formula & symmetry & theory & remark & ω$_{max}$(Γ) [1/cm] \\
\hline
monoclinic CaFeLa$_2$O$_6$ & C2/m & r2SCAN+U & without LO-TO splitting & 659 \\